[r²SCAN+rVV10 shifted to the HSE06 gap] LiSeH·H2O (C2/m): refractive index along the b axis at 589 nm = 1.79, refractive index at 589 nm in a direction 5° from the a axis = 1.80, refractive index n for 589 nm light polarised almost normal to the a–b plane = 1.92
[r²SCAN+rVV10] Li3PaPu2Te6 (C2/m): Drude plasma frequency = 0.45 eV, RMS Fermi velocity = 0.47 ×10⁵ m/s, ρ·λ = 138 ×10⁻¹⁶ Ω m², smallest intraband plasma frequency = 0.35 eV, maximum Drude plasma frequency = 0.52 eV, resistivity scaling figure of merit ρλ for the best axis = 99.6 ×10⁻¹⁶ Ω m²
[r²SCAN+rVV10] AlCr2Te4 (Fd-3m): partial DOS of Al 3p states at EF per eV and Al atom = 0.14, partial DOS of Cr 3d states at EF per eV and Cr atom = 0.58, partial DOS of Te 5s states at EF per eV and Te atom = 0.044, partial DOS of Te 5p states at EF per eV and Te atom = 0.17
[r²SCAN+rVV10] ZrSeS on MoSeS: binding energy Eb = 15.3 meV/Å², interlayer spacing = 3.38 angstrom, interfacial dipole = 0.0115 eV
[r²SCAN] InRu2O6 (P-3m1), (0001) facet, outermost layer In, subsurface 3 O: E_surf = 0.80 J/m^2
[r²SCAN] Mn2Ni5Si (Pbam): nearest-neighbour Ni–Si distance = 2.36 angstrom, nearest-neighbour Mn–Ni distance = 2.47 angstrom
[r²SCAN] ScRhPd2 (P4/mmm): ε″ (interband, 0.5 eV) = 41, ε″ (interband, 0.75 eV) = 42, ε″ (interband, 1 eV) = 33, ε″ (interband, 1.25 eV) = 28, ε″ (interband, 1.5 eV) = 22, ε″ (interband, 2 eV) = 15
[r²SCAN shifted to the HSE06 gap] K3Ac2PuO6 (C2/m): calculated excess of the optical onset over the energy gap = 0.33 eV, absorption threshold for vertical transitions at α = 10 μm⁻¹ = 5.79 eV, α_direct at λ = 589 nm = 0.00 per μm, ideal solar cell efficiency for a 0.5 μm thick absorber with direct absorption only = 9.1 %
[HSE06] amorphous Ta2O5, Sn on Ta's site, mean over sites (remark: this method missed its lab check; a learned potential made the glass; only 1 of 6 sites gave a value): vertical trap level above the valence band edge for q = -1 → 0 = 0.02 eV, E_CBM − ε_vert(-1→0) = 4.83 eV
[r²SCAN] MoIr3 contact on diamond(100): specific interface energy γi = 4.39 J/m^2
[r²SCAN] Nb2Rh2GaBi (I-42d): mean atomic volume = 19.2 Å3/atom
[LDA (VWN)] Ac2SeSBr2 (P-4m2): CBM effective mass = 0.56 m_e
[r²SCAN] La8Ag2Al (C2/m): Drude plasma frequency = 2.49 eV, RMS Fermi velocity = 2.84 ×10⁵ m/s, ρ·λ = 23.9 ×10⁻¹⁶ Ω m², smallest intraband plasma frequency = 2.17 eV, maximum Drude plasma frequency = 2.65 eV, resistivity scaling figure of merit ρλ for the best axis = 21.8 ×10⁻¹⁶ Ω m²
[GFN1-xTB (tight binding)] Pb5SSe3Te (I4mm), under uniaxial strain of -0.75% in the [001] direction (remark: without LO-TO splitting): top zone-centre optical mode = 264 cm^-1
[r²SCAN+D3(BJ)] Nb2MoS2Se4 (P3m1): formation energy = -0.96 eV atom⁻¹
[r²SCAN shifted to the HSE06 gap] EuYGe2O7 (C2): refractive index extrapolated to infinite wavelength = 1.73, optical dielectric constant = 3.01, n(589 nm) = 1.76, long-wavelength refractive-index anisotropy = 0.043, Δn(589 nm) = 0.046, Abbe's number = 37